Computed values

1. La2Rh4Ge3As in P-4m2: DFT-r2SCAN mean interband ε2 from 800 to 2500 nm 34
2. Ag₃NiY₄ in No. 123: DFT-r2SCAN mean interband ε2 from 800 to 2500 nm 24
3. Ga₄CuRh₅ in No. 123: DFT-r2SCAN mean interband ε2 from 800 to 2500 nm 28
4. Sn₂Al₂Sr in No. 139: DFT-r2SCAN mean interband ε2 from 800 to 2500 nm 10
5. CuBaSb₂ in No. 63: r2SCAN+rVV10 mean interband ε2 from 800 to 2500 nm 12
6. PdIrRhTa in No. 47: DFT-r2SCAN mean interband ε2 from 800 to 2500 nm 30
7. ZnAg₃ in No. 194: DFT-r2SCAN mean interband ε2 from 800 to 2500 nm 24
8. InAu₈Mg₂ in No. 71: DFT-r2SCAN mean interband ε2 from 800 to 2500 nm 59
9. Ba2Au2SnAs in P-6m2: DFT-r2SCAN mean interband ε2 from 800 to 2500 nm 12
10. Hf3Zr3CuSb2 in P-62m: DFT-r2SCAN mean interband ε2 from 800 to 2500 nm 27
11. CoSmSi₃ in No. 107: DFT-r2SCAN mean interband ε2 from 800 to 2500 nm 30
12. IrLaCa in No. 62: DFT-r2SCAN mean interband ε2 from 800 to 2500 nm 30
13. ordered RuGe₀.₅Si₀.₅ in No. 123: DFT-r2SCAN mean interband ε2 from 800 to 2500 nm 13
14. SnPd₄ in No. 43: DFT-r2SCAN mean interband ε2 from 800 to 2500 nm 34
15. Sn₄InZn₃Sr₂ in No. 115: DFT-r2SCAN mean interband ε2 from 800 to 2500 nm 15
16. Y₄PNSe₂ in No. 10: DFT-r2SCAN mean interband ε2 from 800 to 2500 nm 11
17. Pd5Bi2 in Cccm: DFT-r2SCAN mean interband ε2 from 800 to 2500 nm 46
18. Ga₃Y₂Si in No. 25: DFT-r2SCAN mean interband ε2 from 800 to 2500 nm 12
19. AuPd₇Se₂ in No. 139: DFT-r2SCAN mean interband ε2 from 800 to 2500 nm 39
20. Ni₂LaSi₂ in No. 129: DFT-r2SCAN mean interband ε2 from 800 to 2500 nm 28
21. Au₆PtPd in No. 123: DFT-r2SCAN mean interband ε2 from 800 to 2500 nm 14
22. Zn₂AuBaP in No. 107: DFT-r2SCAN mean interband ε2 from 800 to 2500 nm 9.1
23. AlIr₂TiLa in No. 119: DFT-r2SCAN mean interband ε2 from 800 to 2500 nm 36
24. IrCoTe₆ in No. 148: DFT-r2SCAN mean interband ε2 from 800 to 2500 nm 37